DFT results

According to DFT (r2SCAN), Nd3WO9B in P6_3, hexagonal (600 K) has a frequency below which heat is carried in 100 nm grains (50%) of 50 cm-1 and a frequency below which heat is carried in 100 nm grains (90%) of 242 cm-1.
At the r2SCAN+rVV10 level, ScTlSe2 in R-3m, rhombohedral (300 K) shows a lattice thermal conductivity of 1.7 W/(m K), an isotopically pure lattice thermal conductivity of 1.8 W/(m K), a lattice thermal conductivity in 100 nm grains of 1.4 W/(m K), a lattice thermal diffusivity of 1.1 mm²/s, an isochoric heat capacity of 1.56 MJ/(m³ K) and a heat capacity weighted anharmonic linewidth percent of frequency of 4.1.
At the r2SCAN+rVV10 level, Ba2Ag4GeBi3 in P-4m2 shows a permittivity at 633 nm (ε1) of 5.0 and a permittivity at 633 nm (ε2) of 11.
At the DFT (r2SCAN) level, ordered Ba0.25Sr0.5Ca0.25Te in P2/m, monoclinic shows a calculated band gap of 2.02 eV.